Calculations on K₂NiP₂ (#62) with r2SCAN meta-GGA yield a unit-cell volume of 487.6 Å³ and a number of formula units Z of 4.